compound & symmetry & method & result \\
\hline
C4 Mo1 Si1 Ti2 & P3m1 & PBEsol & volume of the conventional unit cell 96.93 Å³; number of formula units Z 1 \\
K2 O12 P4 Pb1 & I-4 & r2SCAN & volume of the conventional unit cell 566.2 Å³; number of formula units Z 2 \\
trigonal YOF & - & r2SCAN & volume of the conventional unit cell (hexagonal axes, Z = 6) 236.2 Å³ \\
Sb2 Zr1 & Pnma & PBEsol & volume of the conventional unit cell (12 atoms) 281.2 Å³ \\